Calculated properties

Compound; Symmetry; Case; Functional; Volume per atom [Å³/atom]
LaAgGa2Al; I-4m2; -; GGA-PBEsol; 19.9
Ti5Si; Cmmm; -; PET-OMAD-S (machine-learned potential); 15.6
La2MgRh4Si3; P-4m2; -; r²SCAN; 18.0
TaNiSi; F-43m; at 10 GPa; WC; 14.1